Calculated properties

We ran r2SCAN on Mg$_{3}$WN$_{4}$ (Pmn2$_{1}$, #31) and found that its frequency of the strongest IR mode is 719 cm⁻¹, its integrated intensity of the strongest infrared absorption band is 1785 km/mol, its total IR intensity is 7505 km/mol and its maximum polar LO phonon wavenumber is 917 cm⁻¹.